In2AlP2Sb in I-4m2 by DFT (PBEsol) -> lowest optical phonon at the zone centre (negative if imaginary) 39.73 cm⁻¹, mean lattice thermal conductivity at 300 K 9.110 W/(m K), lattice thermal conductivity across the c axis at 300 K 11.34 W/(m K), lattice thermal conductivity along the c axis at 300 K 4.656 W/(m K), mean lattice thermal conductivity at 300 K with a single isotope of each element 9.133 W/(m K)
RuAgRh2 in #156 by DFT (r2SCAN) -> lowest optical phonon at the zone centre (negative if imaginary) 62.89 cm⁻¹
HfZrCN in P3m1 by DFT (r2SCAN) -> lowest optical phonon at the zone centre (negative if imaginary) 159.0 cm⁻¹, resistivity from phonons at 300 K (in the basal plane) 38.38 μΩ cm, resistivity from phonons at 300 K (along c) 19.96 μΩ cm, electron-phonon coupling constant λ 0.553, electrons' mean free path at 300 K 5.488 nm
ZnCu2Ge in #225 by DFT (PBEsol) -> lowest optical phonon at the zone centre (negative if imaginary) 105.9 cm⁻¹
Mn2RuPtAs2 in #31 by MACE-MPA-0 (machine-learned potential) -> lowest optical phonon at the zone centre (negative if imaginary) 34.84 cm⁻¹
Co2P (dicobalt phosphide) in #225 by DFT (PBEsol) -> lowest optical phonon at the zone centre (negative if imaginary) 314.1 cm⁻¹
Ta3Al5 in #123 by PET-OMat-S (machine-learned potential) -> lowest optical phonon at the zone centre (negative if imaginary) 82.74 cm⁻¹
ordered Zr0.5Hf0.5N in #187 by DFT (r2SCAN) -> lowest optical phonon at the zone centre (negative if imaginary) 151.0 cm⁻¹, resistivity from phonons at 300 K (in the basal plane) 37.78 μΩ cm, resistivity from phonons at 300 K (along c) 10.20 μΩ cm, electron-phonon coupling constant λ 0.423, electrons' mean free path at 300 K 7.813 nm